Computed values

orthorhombic Ba₂SrS₃ in Immm, hole transport by r²SCAN with spin–orbit coupling -> Seebeck coefficient at 600 K (doping 1e+18 per cm³) 743 μV/K, Seebeck coefficient at 600 K (doping 1e+19 per cm³) 545 μV/K, Seebeck coefficient at 600 K (doping 1e+20 per cm³) 352 μV/K, Seebeck coefficient at 600 K (doping 1e+21 per cm³) 184 μV/K
pyrochlore lutetium stannate, interchange of one Lu atom and one Sn atom, charge: 0 by r2SCAN -> energy to exchange two nearby atoms 2.65 eV
CaBe2Ge2-type UCo₂P₂ by r2SCAN -> vibrational free energy (50 K) 43 meV/atom, vibrational free energy (100 K) 41 meV/atom, vibrational free energy (200 K) 28 meV/atom, vibrational free energy (298 K) 5 meV/atom, vibrational free energy (600 K) -106 meV/atom, vibrational free energy (1000 K) -311 meV/atom
6H-zinc(II) sulfide, Ni_Zn defect (site 2 of 3), 1 in 18 by r2SCAN -> lattice constant a 3.806 Å, lattice constant c 18.62 Å, change in volume per atom -0.537 %
ZnAl4Sb4Te in R3m by vdW-DF2 -> computed band gap 1.29 eV
tetragonal YPtCuGe₂ in I4̄m2 by r2SCAN -> shear modulus 44.9 GPa, Young's modulus 120 GPa, Poisson ratio 0.34, density 9.33 g/cm³, hydrostatic bulk modulus 124 GPa, universal anisotropy index 0.29
monoclinic TmCrCl₆ in C2 by r²SCAN+U+rVV10 (remark: 4f levels left out) -> energy above hull 15 meV/atom, density 3.57 g/cm³, net moment without 4f moments 3 μB per formula unit
orthorhombic FePt₂(001) in Cmcm, terminated by FePt₂ over FePt₂ by r2SCAN -> work function 5.06 eV